{"formula": "ZnHg2Se3", "sg": "Cc", "xc": "r²SCAN+rVV10", "phonon free energy at 50 K [meV atom⁻¹]": 19, "phonon free energy at 100 K [meV atom⁻¹]": 11, "phonon free energy at 200 K [meV atom⁻¹]": -21, "phonon free energy at 298 K [meV atom⁻¹]": -63, "phonon free energy at 600 K [meV atom⁻¹]": -238, "phonon free energy at 1000 K [meV atom⁻¹]": -529}
{"formula": "RuZnO4", "sg": "P2/c", "xc": "r2SCAN", "phonon free energy at 50 K [meV atom⁻¹]": 67, "phonon free energy at 100 K [meV atom⁻¹]": 66, "phonon free energy at 200 K [meV atom⁻¹]": 57, "phonon free energy at 298 K [meV atom⁻¹]": 42, "phonon free energy at 600 K [meV atom⁻¹]": -43, "phonon free energy at 1000 K [meV atom⁻¹]": -210}